Computed values

According to r²SCAN+rVV10, BiScSe3 (P21/m, no. 11) has a nearest neighbours (Sc–Se) of 2.67 Å and a nearest neighbours (Bi–Se) of 2.80 Å. At the r²SCAN level, Cr3MoRh4 (I4/mmm, no. 139) shows a nearest neighbours (Cr–Rh) of 2.67 Å and a nearest neighbours (Mo–Rh) of 2.67 Å. According to r²SCAN+rVV10, YbLu2Po4 (P2/m) has a nearest neighbours (Lu–Po) of 3.04 Å and a nearest neighbours (Yb–Po) of 3.13 Å. According to r²SCAN+U+rVV10, CuC2O4·3H2O (Pcca, no. 54) has a nearest neighbours (H–O) of 0.98 Å, a nearest neighbours (C–O) of 1.24 Å and a nearest neighbours (Cu–O) of 1.97 Å. At the r²SCAN+rVV10 level, CGd2I2 (P-3m1, no. 164) shows a nearest neighbours (Gd–C) of 2.62 Å and a nearest neighbours (Gd–I) of 3.13 Å. According to r²SCAN, FeMnP2 (P21/m, no. 11) has a nearest neighbours (Fe–P) of 2.25 Å and a nearest neighbours (Mn–P) of 2.26 Å. According to r²SCAN, In5Y4 (P63/mcm, no. 193) has a nearest neighbours (Y–In) of 3.06 Å and a nearest neighbours (In–In) of 3.23 Å. According to r²SCAN, Ge4Pd3RhY2 (P-4m2, no. 115) has a nearest neighbours (Pd–Ge) of 2.43 Å, a nearest neighbours (Rh–Ge) of 2.50 Å and a nearest neighbours (Y–Ge) of 3.15 Å. At the r²SCAN+U level, CoO8P2Sr (P-1, no. 2) shows a nearest neighbours (P–O) of 1.50 Å, a nearest neighbours (Co–O) of 1.82 Å and a nearest neighbours (Sr–O) of 2.45 Å. According to r²SCAN, Al3BaMg9 (C2/m, no. 12) has a nearest neighbours (Al–Al) of 2.89 Å, a nearest neighbours (Mg–Al) of 2.89 Å, a nearest neighbours (Mg–Mg) of 2.97 Å and a nearest neighbours (Ba–Mg) of 3.61 Å. At the r²SCAN+rVV10 level, Y3AsTe3 (P63/m) shows a nearest neighbours (Y–As) of 2.99 Å and a nearest neighbours (Y–Te) of 3.02 Å. According to r²SCAN+rVV10, PbSe2 (Pnnm) has a nearest neighbours (Se–Se) of 2.37 Å and a nearest neighbours (Pb–Se) of 3.04 Å. According to r²SCAN, Sc3C2 (R-3c) has a nearest neighbours (Sc–C) of 2.29 Å. At the r²SCAN level, MgMnPt2 (P4/mmm, no. 123) shows a nearest neighbours (Mg–Pt) of 2.72 Å and a nearest neighbours (Mn–Pt) of 2.72 Å. At the r²SCAN level, K3CmO3 (Imma, no. 74) shows a nearest neighbours (Cm–O) of 2.15 Å and a nearest neighbours (K–O) of 2.59 Å. According to r²SCAN, NaBeVSe3 (Cmcm) has a nearest neighbours (Be–Se) of 2.23 Å, a nearest neighbours (V–Se) of 2.57 Å and a nearest neighbours (Na–Se) of 3.01 Å. At the r²SCAN level, HfNF (P21/c) shows a nearest neighbours (Hf–N) of 2.09 Å and a nearest neighbours (Hf–F) of 2.17 Å. At the r²SCAN level, AlInY4Zn2 (R-3m, no. 166) shows a nearest neighbours (Y–Zn) of 3.06 Å, a nearest neighbours (Y–Al) of 3.08 Å and a nearest neighbours (Y–In) of 3.16 Å. According to r²SCAN+U, Cu2F9InK3 (C2/m, no. 12) has a nearest neighbours (Cu–F) of 1.96 Å, a nearest neighbours (In–F) of 2.06 Å and a nearest neighbours (K–F) of 2.73 Å. According to r²SCAN, Mg5MoRh6 (Immm) has a nearest neighbours (Mo–Rh) of 2.58 Å and a nearest neighbours (Mg–Rh) of 2.63 Å. At the r²SCAN level, BaSr7 (Fm-3m) shows a nearest neighbours (Ba–Sr) of 4.36 Å and a nearest neighbours (Sr–Sr) of 4.36 Å. At the r²SCAN level, Bi2O7Y2 (Cm, no. 8) shows a nearest neighbours (Bi–O) of 2.05 Å and a nearest neighbours (Y–O) of 2.20 Å. At the r²SCAN level, O6OsRb2Tl3 (C2/m, no. 12) shows a nearest neighbours (Os–O) of 1.87 Å, a nearest neighbours (Tl–O) of 2.45 Å and a nearest neighbours (Rb–O) of 2.77 Å. According to r²SCAN+U, double perovskite Ca2CrO6Re has a nearest neighbours (Re–O) of 1.93 Å, a nearest neighbours (Cr–O) of 1.97 Å and a nearest neighbours (Ca–O) of 2.34 Å. At the r²SCAN level, Au2BaLaZn2 (P-3m1, no. 164) shows a nearest neighbours (Au–Zn) of 2.67 Å, a nearest neighbours (La–Au) of 3.22 Å and a nearest neighbours (Ba–Zn) of 3.54 Å. According to r²SCAN+rVV10, NaTe4Y3 (Cmmm, no. 65) has a nearest neighbours (Na–Te) of 3.08 Å and a nearest neighbours (Y–Te) of 3.08 Å. At the r²SCAN level, Bi3Pd13 (Amm2, no. 38) shows a nearest neighbours (Pd–Bi) of 2.69 Å and a nearest neighbours (Pd–Pd) of 2.75 Å. According to r²SCAN, MoCoAs (Pnma) has a nearest neighbours (Co–As) of 2.30 Å and a nearest neighbours (Mo–As) of 2.50 Å. According to r²SCAN, Lu2S3 (Pnma, no. 62) has a nearest neighbours (Lu–S) of 2.68 Å. At the r²SCAN level, Al2Ca6N (I4/mmm, no. 139) shows a nearest neighbours (Ca–N) of 2.36 Å and a nearest neighbours (Ca–Al) of 3.50 Å. According to r²SCAN, C2Hf3NbSn2 (P3m1, no. 156) has a nearest neighbours (Nb–C) of 2.25 Å, a nearest neighbours (Hf–C) of 2.26 Å, a nearest neighbours (Nb–Sn) of 2.98 Å and a nearest neighbours (Hf–Sn) of 3.05 Å. At the r²SCAN level, Cu4Ge2Ti3 (P-62m, no. 189) shows a nearest neighbours (Cu–Ge) of 2.39 Å, a nearest neighbours (Cu–Cu) of 2.42 Å and a nearest neighbours (Ti–Cu) of 2.55 Å.